First-principles data

Formula, Symmetry, Case, Functional, Remark, Result
Be2Se3Zn, Cc, -, r2SCAN meta-GGA, -, static dielectric constant κ 8.3
HfTiCuAu, P4mm, -, r2SCAN meta-GGA, -, ρλ along the worst axis 19.7 ×10⁻¹⁶ Ω m²
Ag5In2F12, C2/m, -, r2SCAN meta-GGA, -, ΔHf -1.84 eV/atom
EuP2Ru2, I4/mmm, 151Eu Mössbauer spectroscopy, r2SCAN meta-GGA, -, isomer shift (IS) at the Eu site relative to EuF3 -9.9 mm/s; electric quadrupole interaction parameter eQV_zz for europium -10.87 mm/s; principal EFG component Vzz at the Eu site -8.65 ×10²¹ V/m²; EFG asymmetry parameter η at the Eu site 0.00
Se2Zr, P63mc, -, r²SCAN and r²SCAN+rVV10, signs depend on the cell's orientation, electrooptic constant r33 3.75 pm/V; electrooptic constant r51 -1.80 pm/V; electrooptic constant r13 -0.01 pm/V
Ca7GeN6, Pbcn, -, r2SCAN meta-GGA, -, "m*h,a 1.8 m₀; hole effective mass along the c axis 7.1 m₀; hole effective mass along the b axis 11 m₀"
CuGa3O6, Ia-3, -, r2SCAN meta-GGA, -, ΔHf -1.67 eV/atom
Nd3UO6Cl3, P63/m, -, r2SCAN meta-GGA, -, static dielectric constant κ 20.5
AgCNSe, R3m, -, r2SCAN meta-GGA, -, ΔHf 0.33 eV/atom
CdCN2, R-3m, C 1s core level, HSE06 hybrid DFT, -, BE relative to the VBM 284.80 eV
C22H30FeO4, P-1, -, r²SCAN+rVV10, -, me* at 6° from [1−10] 12 m₀; me* at 17° from [111] 21 m₀; me* at 26° from [11−1] 35 m₀
Au14MnSb, Amm2, -, r2SCAN meta-GGA, -, Sb 5p orbital occupancy per atom 3.6; normalized first moment of the occupied Sb 5p projected density of states about EF -4.55 eV
Ag4TeSe, Amm2, -, r2SCAN meta-GGA, -, density of states at the Fermi level 0.012 per eV per atom
rhombohedral KNbO3, R3m, +1.5% shear strain between [11-20] and [1-100], HSE06 hybrid DFT, -, average nearest-neighbor distance ⟨dNN⟩ 2.044 Å; min. K–1NN distance 2.735 Å; first-shell K bond distance (max.) 2.945 Å
LaBiSe3, P21/m, -, r²SCAN shifted to the HSE06 gap + SOC, -, b-axis refractive index at 589 nm 3.99; real part of the refractive index at 589 nm with the electric field 17° off the a axis 4.05; RI at 589 nm (14° from the c axis) 4.33
Pb2S3Sn2Te, Cm, -, r2SCAN meta-GGA, -, electron effective mass m* 0.15 m₀
ferroelectric Al2BaO4, -, "(0001) slab, 4 Al termination above 3 O, from the bulk band edges", HSE06 hybrid DFT, -, surface ionisation energy 7.38 eV
Co, P6/mmm, -, r2SCAN meta-GGA, -, mean Bader charge on cobalt atoms 0.00 e
CdN2Sn, I41/amd, -, PET-OMat-S (machine-learned potential), -, elastic constant C44 76.49 GPa; VRH Poisson's ratio 0.294; polycrystalline longitudinal sound velocity 5.176 km s⁻¹; vt (polycrystal) 2.796 km s⁻¹; θD^el 390.8 K
CMgN2, P63/mmc, at 4.5 GPa, r2SCAN meta-GGA, -, average volume per atom 10.4 A^3/atom
Ag2As2BaSr, P-3m1, -, r²SCAN+rVV10, -, linear pressure coefficient of Eg 66.8 meV/GPa; calculated band-gap deformation potential dE_g/d ln V -3.54 eV; calculated V(∂Eg^dir/∂V) -3.54 eV; bulk modulus 53.0 GPa
CuSe2Cl homobilayer, -, -, r²SCAN+rVV10, -, work of separation 0.283 J/m²; interfacial shear stiffness 21.1 GPa/nm; interlayer gap d_gap (nucleus to nucleus) 2.31 Å
tetragonal Ba2HfS4(001)/rock-salt LuN(100) interface, -, -, r²SCAN+rVV10, -, work of separation 0.542 J/m²; smallest cross-interface atomic separation 2.95 Å; potential step due to the interface dipole -0.534 eV
Fe(SeO3)F, P21/c, at 300 K, r²SCAN+U, -, phonon frequency below which 50% of the heat is carried 51 cm⁻¹; phonon frequency below which 90% of the heat is carried 180 cm⁻¹